Calculated properties

KUS3 in Pm-3m, No. 221 by r2SCAN+rVV10 -> 3p-projected electron count per K site in the occupied bands 6.0, potassium 3p band centre (filled states only, valence band top at zero) -13.28 eV, 6d-projected electron count per U site in the occupied bands 2.7, 5f-projected electron count per U site in the occupied bands 2.9, uranium 5f band centre (filled states only, valence band top at zero) -1.10 eV, 3p-projected electron count per S site in the occupied bands 4.5
NaH2AsO4·H2O in P2_1/m, No. 11 by r2SCAN+rVV10 -> 1s-projected electron count per H site in the occupied bands 0.4, hydrogen 1s band centre (filled states only, valence band top at zero) -5.92 eV, 4s-projected electron count per As site in the occupied bands 0.6, arsenic 4s band centre (filled states only, valence band top at zero) -8.37 eV, 4p-projected electron count per As site in the occupied bands 1.3, arsenic 4p band centre (filled states only, valence band top at zero) -4.34 eV
La2Pd5Zn3 in Ibam by r2SCAN -> 5d-projected electron count per La site in the occupied bands 2.2, E_F-referenced center of mass of the occupied La 5d partial DOS -2.77 eV, 4f-projected electron count per La site in the occupied bands 0.2, E_F-referenced center of mass of the occupied La 4f partial DOS -2.33 eV, 4d-projected electron count per Pd site in the occupied bands 9.4, E_F-referenced center of mass of the occupied Pd 4d partial DOS -3.17 eV
LaCuW2O8 in P-1, No. 2 by r2SCAN -> 5d-projected electron count per W site in the occupied bands 3.1, tungsten 5d band centre (filled states only, valence band top at zero) -6.14 eV, 2p-projected electron count per O site in the occupied bands 4.8, oxygen 2p band centre (filled states only, valence band top at zero) -4.55 eV
Ba4Sb2O9 in P6_3/m, No. 176 by r2SCAN -> 2p-projected electron count per O site in the occupied bands 5.2, oxygen 2p band centre (filled states only, valence band top at zero) -1.43 eV
SnTa(PO4)3 in R3c, No. 161 by r2SCAN -> 5s-projected electron count per Sn site in the occupied bands 0.5, tin 5s band centre (filled states only, valence band top at zero) -8.70 eV, 5p-projected electron count per Sn site in the occupied bands 0.9, tin 5p band centre (filled states only, valence band top at zero) -5.84 eV, 5d-projected electron count per Ta site in the occupied bands 2.3, tantalum 5d band centre (filled states only, valence band top at zero) -4.63 eV
CaLa2ThN4 in I4/mmm, No. 139 by r2SCAN -> 5f-projected electron count per Th site in the occupied bands 0.6, thorium 5f band centre (filled states only, valence band top at zero) -1.23 eV, 2p-projected electron count per N site in the occupied bands 4.1, nitrogen 2p band centre (filled states only, valence band top at zero) -1.47 eV
Nb3CrFe8 in R3m, No. 160 by r2SCAN -> 4d-projected electron count per Nb site in the occupied bands 4.3, E_F-referenced center of mass of the occupied Nb 4d partial DOS -2.48 eV, 3d-projected electron count per Cr site in the occupied bands 5.1, E_F-referenced center of mass of the occupied Cr 3d partial DOS -1.39 eV, 3d-projected electron count per Fe site in the occupied bands 6.7, E_F-referenced center of mass of the occupied Fe 3d partial DOS -2.56 eV
Nb4WGe3 in I4/mcm, No. 140 by r2SCAN -> 4d-projected electron count per Nb site in the occupied bands 4.3, E_F-referenced center of mass of the occupied Nb 4d partial DOS -2.51 eV, 5d-projected electron count per W site in the occupied bands 5.0, E_F-referenced center of mass of the occupied W 5d partial DOS -3.00 eV, 4s-projected electron count per Ge site in the occupied bands 1.2, E_F-referenced center of mass of the occupied Ge 4s partial DOS -9.80 eV
Cs2HgSnI4 in C2/m, No. 12 by r2SCAN+rVV10 -> 5p-projected electron count per Cs site in the occupied bands 6.0, cesium 5p band centre (filled states only, valence band top at zero) -7.93 eV, 5d-projected electron count per Hg site in the occupied bands 10, mercury 5d band centre (filled states only, valence band top at zero) -5.28 eV, 5s-projected electron count per Sn site in the occupied bands 2.0, tin 5s band centre (filled states only, valence band top at zero) -5.30 eV
La4Cu2ZnMoO12 in C2/m by r2SCAN+U -> 3d-projected electron count per Zn site in the occupied bands 9.9, zinc 3d band centre (filled states only, valence band top at zero) -5.04 eV, 4d-projected electron count per Mo site in the occupied bands 3.3, molybdenum 4d band centre (filled states only, valence band top at zero) -4.95 eV, 2p-projected electron count per O site in the occupied bands 4.9, oxygen 2p band centre (filled states only, valence band top at zero) -2.30 eV
Ti3V3N in Fd-3m, No. 227 by r2SCAN -> 3d-projected electron count per Ti site in the occupied bands 2.8, E_F-referenced center of mass of the occupied Ti 3d partial DOS -1.49 eV, 3d-projected electron count per V site in the occupied bands 4.0, E_F-referenced center of mass of the occupied V 3d partial DOS -1.23 eV, 2p-projected electron count per N site in the occupied bands 4.2, E_F-referenced center of mass of the occupied N 2p partial DOS -4.70 eV